Calculated properties

[DFT-r2SCAN] sodium magnesium hafnium oxide Na2MgHfO4 (space group P2/m, No. 10): per-atom electron population of the occupied Hf(5d) states = 1.8, barycentre of the filled part of the Hf 5d band referenced to the valence band edge Ev = -2.98 eV, per-atom electron population of the occupied O(2p) states = 5.2, barycentre of the filled part of the O 2p band referenced to the valence band edge Ev = -1.72 eV
[r2SCAN+rVV10] LaRhSb (space group I41md): per-atom electron population of the occupied Sb(5s) states = 1.5, occupied Sb 5s band center relative to the Fermi level = -9.62 eV, per-atom electron population of the occupied Sb(5p) states = 3.5, occupied Sb 5p band center relative to the Fermi level = -2.93 eV